DFT-r2SCAN predicts that Pd₂Am (Fd-3m, no. 227) has a spectral reflectance R(λ) at 450 nm of 54 %, a spectral reflectance R(λ) at 550 nm of 56 %, a spectral reflectance R(λ) at 633 nm of 56 % and a spectral reflectance R(λ) at 650 nm of 56 %.
r2SCAN+rVV10 predicts that InY₂Se (Cmcm, no. 63) has a spectral reflectance R(λ) at 450 nm of 31 %, a spectral reflectance R(λ) at 550 nm of 39 %, a spectral reflectance R(λ) at 633 nm of 43 % and a spectral reflectance R(λ) at 650 nm of 43 %.
DFT-r2SCAN predicts that SrCa3Zn4 (P4/mmm) has a spectral reflectance R(λ) at 450 nm of 59 %, a spectral reflectance R(λ) at 550 nm of 59 %, a spectral reflectance R(λ) at 633 nm of 49 % and a spectral reflectance R(λ) at 650 nm of 48 %.
DFT-r2SCAN gives Fe₃VSc₂ (P6₃/mmc, no. 194) a spectral reflectance R(λ) at 450 nm of 50 %, a spectral reflectance R(λ) at 550 nm of 53 %, a spectral reflectance R(λ) at 633 nm of 54 % and a spectral reflectance R(λ) at 650 nm of 55 %.
DFT-r2SCAN predicts that ZnRh₄Hf₂Mg (R-3m, no. 166) has a spectral reflectance R(λ) at 450 nm of 45 %, a spectral reflectance R(λ) at 550 nm of 35 %, a spectral reflectance R(λ) at 633 nm of 59 % and a spectral reflectance R(λ) at 650 nm of 61 %.
DFT-r2SCAN gives LaAu2Ge2 (I4/mmm) a spectral reflectance R(λ) at 450 nm of 52 %, a spectral reflectance R(λ) at 550 nm of 54 %, a spectral reflectance R(λ) at 633 nm of 51 % and a spectral reflectance R(λ) at 650 nm of 51 %.
DFT-r2SCAN gives CuIr₂Zr₃ (Cmmm, no. 65) a spectral reflectance R(λ) at 450 nm of 33 %, a spectral reflectance R(λ) at 550 nm of 46 %, a spectral reflectance R(λ) at 633 nm of 59 % and a spectral reflectance R(λ) at 650 nm of 60 %.
DFT-r2SCAN gives Ni₆MoSb (Pmm2, no. 25) a spectral reflectance R(λ) at 450 nm of 63 %, a spectral reflectance R(λ) at 550 nm of 64 %, a spectral reflectance R(λ) at 633 nm of 65 % and a spectral reflectance R(λ) at 650 nm of 64 %.
DFT-r2SCAN gives Sn₂Zr₄CN (P-3m1, no. 164) a spectral reflectance R(λ) at 450 nm of 52 %, a spectral reflectance R(λ) at 550 nm of 50 %, a spectral reflectance R(λ) at 633 nm of 47 % and a spectral reflectance R(λ) at 650 nm of 47 %.
DFT-r2SCAN predicts that HfIrCu4 (F-43m) has a spectral reflectance R(λ) at 450 nm of 53 %, a spectral reflectance R(λ) at 550 nm of 49 %, a spectral reflectance R(λ) at 633 nm of 49 % and a spectral reflectance R(λ) at 650 nm of 49 %.
DFT-r2SCAN predicts that RuYLa₂ (Pnma, no. 62) has a spectral reflectance R(λ) at 450 nm of 59 %, a spectral reflectance R(λ) at 550 nm of 57 %, a spectral reflectance R(λ) at 633 nm of 56 % and a spectral reflectance R(λ) at 650 nm of 57 %.
DFT-r2SCAN gives IrBaGe₂ (Cmcm, no. 63) a spectral reflectance R(λ) at 450 nm of 37 %, a spectral reflectance R(λ) at 550 nm of 47 %, a spectral reflectance R(λ) at 633 nm of 50 % and a spectral reflectance R(λ) at 650 nm of 51 %.
DFT-r2SCAN gives BaPd2InGe (P4/nmm) a spectral reflectance R(λ) at 450 nm of 36 %, a spectral reflectance R(λ) at 550 nm of 63 %, a spectral reflectance R(λ) at 633 nm of 61 % and a spectral reflectance R(λ) at 650 nm of 61 %.
DFT-r2SCAN predicts that Ca2NiP2 (C2/m) has a spectral reflectance R(λ) at 450 nm of 34 %, a spectral reflectance R(λ) at 550 nm of 36 %, a spectral reflectance R(λ) at 633 nm of 35 % and a spectral reflectance R(λ) at 650 nm of 35 %.
DFT-r2SCAN gives AlCa₃O (Pm-3m, no. 221) a spectral reflectance R(λ) at 450 nm of 43 %, a spectral reflectance R(λ) at 550 nm of 30 %, a spectral reflectance R(λ) at 633 nm of 26 % and a spectral reflectance R(λ) at 650 nm of 26 %.
DFT-r2SCAN gives Sn₂Ru₂LaCa (P4mm, no. 99) a spectral reflectance R(λ) at 450 nm of 44 %, a spectral reflectance R(λ) at 550 nm of 45 %, a spectral reflectance R(λ) at 633 nm of 49 % and a spectral reflectance R(λ) at 650 nm of 50 %.